{"formula": "Sc8O2N", "sg": "P-3m1", "xc": "DFT-r2SCAN", "elastic shear modulus [GPa]": 37.4, "Young's modulus [GPa]": 96.9, "negative ratio of transverse to axial strain": 0.29, "density [g cm⁻³]": 3.20, "bulk modulus −V(∂P/∂V) [GPa]": 74.9, "universal anisotropy factor AU": 0.54}
{"formula": "Rh3PdTe6", "sg": "R3", "xc": "DFT-r2SCAN", "elastic shear modulus [GPa]": 29.7, "Young's modulus [GPa]": 80.8, "negative ratio of transverse to axial strain": 0.36, "density [g cm⁻³]": 8.28, "bulk modulus −V(∂P/∂V) [GPa]": 95.2, "universal anisotropy factor AU": 0.50}
{"formula": "Ca2Pt2Ge", "sg": "C2/c", "xc": "DFT-r2SCAN", "elastic shear modulus [GPa]": 38.0, "Young's modulus [GPa]": 99.3, "negative ratio of transverse to axial strain": 0.31, "density [g cm⁻³]": 8.57, "bulk modulus −V(∂P/∂V) [GPa]": 83.2, "universal anisotropy factor AU": 0.60}
{"formula": "Zn9Rh2Y3", "sg": "Immm", "xc": "DFT-r2SCAN", "elastic shear modulus [GPa]": 36.9, "Young's modulus [GPa]": 98.3, "negative ratio of transverse to axial strain": 0.33, "density [g cm⁻³]": 7.31, "bulk modulus −V(∂P/∂V) [GPa]": 96.1, "universal anisotropy factor AU": 1.0}
{"formula": "Ga2Na2GeSe6", "sg": "Fdd2", "xc": "r2SCAN+rVV10", "elastic shear modulus [GPa]": 9.0, "Young's modulus [GPa]": 24.3, "negative ratio of transverse to axial strain": 0.35, "density [g cm⁻³]": 4.14, "bulk modulus −V(∂P/∂V) [GPa]": 26.1, "universal anisotropy factor AU": 2.6, "observed": "density = 4.133 g/cm³ (orthorhombic, single crystal, calculated from X-ray cell)"}
{"formula": "SnPb3Te4", "sg": "Pm-3m", "xc": "r2SCAN+rVV10", "elastic shear modulus [GPa]": 28.4, "Young's modulus [GPa]": 70}
{"formula": "ZrMgO3", "sg": "R3c", "xc": "DFT-r2SCAN", "elastic shear modulus [GPa]": 89, "Young's modulus [GPa]": 226}
{"formula": "In2LaSr", "sg": "P4/mmm", "xc": "DFT-r2SCAN", "elastic shear modulus [GPa]": 21.5, "Young's modulus [GPa]": 55.0, "negative ratio of transverse to axial strain": 0.28, "density [g cm⁻³]": 5.90, "bulk modulus −V(∂P/∂V) [GPa]": 41.0, "universal anisotropy factor AU": 2.3}